compound & symmetry & theory & energy separation ΔE to the next valence band [eV] \\
\hline
Na4SnO3 & Cc, monoclinic & r2SCAN & 0.45 \\
C10H8N4O2 & P-1, triclinic & r²SCAN+rVV10 & 0.00 \\
BaSrZnP2 & Cmc21, orthorhombic & r²SCAN+rVV10 & 0.09 \\
SnP2Se6 & R3, rhombohedral & r²SCAN+rVV10 & 0.13 \\
Nd2O2(O2) & C2/m, monoclinic & r2SCAN & 0.41 \\
CsLaO2 & P63/mmc, hexagonal & r2SCAN & 0.00 \\
LuBi2O4Br & P4/mmm, tetragonal & r2SCAN & 0.71 \\
C22H8F8 & P-1 & r²SCAN+rVV10 & 0.31 \\
CH3Cl3Te & P21/c, monoclinic & r²SCAN+rVV10 & 0.07 \\
C16H16Cl2O2Sn & Cc, monoclinic & r²SCAN+rVV10 & 0.00 \\
Ba10N5ClF4 & R-3m, rhombohedral & r2SCAN & 0.01 \\
TlCeAlS4 & P21/m, monoclinic & r²SCAN+rVV10 & 0.23 \\
Tl2Hf(BO3)2 & R-3m, rhombohedral & r²SCAN+rVV10 & 0.30 \\
La2GeBrCl & P3m1, trigonal & r²SCAN+rVV10 & 0.00 \\
BeSe & P-3m1, trigonal & r²SCAN+rVV10 & 0.00 \\
BaPtS3 & P63/mmc, hexagonal & r2SCAN & 0.11 \\
C14H14CdCl2N2O & P-1, triclinic & r²SCAN+rVV10 & 0.38 \\
C6H8O2 & C2/m, monoclinic & r²SCAN+rVV10 & 0.09 \\
Sn2SCl2 & P21/m & r²SCAN+rVV10 & 0.63 \\
K2Pt(NO2)3Cl3 & P21/m, monoclinic & r2SCAN & 0.00 \\
NaSrAs & Pnma, orthorhombic & r²SCAN+rVV10 & 0.00 \\
Cs3Ca2Br7 & I4/mmm & r²SCAN+rVV10 & 0.00 \\
Sr4P2Te & Fd-3m & r²SCAN+rVV10 & 0.00 \\
NaBeAs & P63/mmc, hexagonal & r2SCAN & 0.00 \\
brannerite-type CdV2O6 & - & r2SCAN & 0.47 \\
C17H14ClFN2O & P-1, triclinic & r²SCAN+rVV10 & 0.03 \\
CsGaBr3 & P21/c, monoclinic & r²SCAN+rVV10 & 0.00 \\
CsMo3I3Cl4 & P-31c, trigonal & r²SCAN+U+rVV10 & 0.00 \\
TaPNCl7 & P21/c & r²SCAN+rVV10 & 0.00 \\
CaIn2TiO6 & R3 & r2SCAN & 0.00 \\
TlNdAg2S3 & Pnma, orthorhombic & r2SCAN & 0.00 \\
Cs6Br3ClF2 & C2/m, monoclinic & r²SCAN+rVV10 & 0.00 \\